Computed values

## M'-type yttrium orthotantalate, O vacancy defect
the study of a defect (r²SCAN, against HSE06's band edges) results
E_f(V_O) at EF = E_VBM + Eg/2 in the O-poor limit: -0.23 eV